First-principles data

r²SCAN gives ZrVSiN (R3m) a volume of the unit cell (hexagonal axes, 12 atoms) of 161.7 Å³. TPSS predicts that MoP (P-6m2) has a unit cell volume of 28.81 Å³, a number of atoms in the cell of 2 and a volume per atom of 14.40 Å³. r2SCAN+rVV10 gives InTe2 (Cmcm, orthorhombic) a volume of the unit cell (12 atoms) of 369.5 Å³. r²SCAN predicts that SrIn2WTe6 (P1, triclinic) has a unit-cell volume of 1411 Å³ and a number of atoms in the cell of 40. r²SCAN predicts that LiZn3Ga (Cmcm, orthorhombic) has a conventional cell volume (20 atoms) of 301.2 Å³. PET-MAD-S 1.6+D3(BJ) (machine-learned potential) gives ordered In0.5Ga0.5S (P3m1, trigonal) a conventional cell volume of 190.0 Å³ and a number of atoms in the cell of 8. r²SCAN gives Zn6S3Se2Te (P-4m2, tetragonal) a cell volume V (12 atoms) of 263.9 Å³. r²SCAN gives AgZn2GaSe4 (I-42m, tetragonal) a cell volume V (Z = 2) of 380.2 Å³. r2SCAN+rVV10 gives LiLaEuSe3 (C2/m, monoclinic) a volume of the unit cell (24 atoms) of 635.5 Å³. r²SCAN gives rock-salt VH (Fm-3m, cubic) a unit cell volume of 61.16 Å³ and a number of formula units Z of 4. r²SCAN predicts that Hf2Mo2N (P4/mmm, tetragonal) has a unit cell volume of 1203 Å³, a number of atoms in the cell of 80 and a volume per atom of 15.04 Å³. PET-MAD-S 1.6 (machine-learned potential) gives Ga3AlN3Sb (Pm, monoclinic) a cell volume V of 125.2 Å³ and a number of atoms in the cell of 8. revPBE predicts that MgTe2O5 (Pbcn) has a volume of the unit cell (32 atoms) of 506.2 Å³. r²SCAN gives OsGaCl6 (R-3m, rhombohedral) (remark: not the ground state; doubtful: two programs disagree under PBEsol) a unit-cell volume (hexagonal axes, Z = 3) of 796.3 Å³. r2SCAN+rVV10 predicts that NaMg5As (P4/nmm, tetragonal) has a unit-cell volume (Z = 2) of 317.1 Å³. r²SCAN predicts that Rb2PaUO6 (P4/mmm, tetragonal) has a conventional cell volume of 165.4 Å³ and a number of formula units Z of 1. LDA predicts that Zr8CuRuRh2 (I4/mmm) has a unit-cell volume (Z = 2) of 437.3 Å³. PBE gives Hf2Ta2NbC5 (R-3m, rhombohedral) a cell volume (hexagonal axes, Z = 3) of 347.1 Å³ and a volume per atom of 11.57 Å³. r2SCAN+rVV10 predicts that wurtzite InP (P63mc, hexagonal) has a unit cell volume (4 atoms) of 102.0 Å³. r²SCAN predicts that PbSnMoO6 (P312) has a unit cell volume of 128.5 Å³ and a number of atoms in the cell of 9. r2SCAN+U predicts that cubic CuRh2O4 has a unit cell volume (Z = 8) of 621.0 Å³. LDA gives TiW (Cmmm) a cell volume (4 atoms) of 60.83 Å³. PBE gives CsNi3Sn5 (P6/mmm, hexagonal) a unit cell volume (Z = 1) of 243.3 Å³ and a volume per atom of 27.03 Å³. PET-OMat-S (machine-learned potential) predicts that In4P3Sb (Cm, monoclinic) has a unit cell volume of 460.1 Å³ and a number of formula units Z of 2.